Computed values

r2SCAN+rVV10 gives cubic In3AlAs4 [P-43m, no. 215] a hole effective mass in the heaviest direction of 0.51 m₀, a vertical energy spacing from the valence band edge to the next band below of 0.00 eV, a smallest separation ΔE_min to the next band for near-edge hole states of 0.00 eV and an abs(Ev↑ − Ev↓) of 0.00 eV.
r²SCAN predicts that trigonal Y2AuAlO5 [P31m, no. 157] (remark: or more) has a hole effective mass in the heaviest direction of 50 m₀.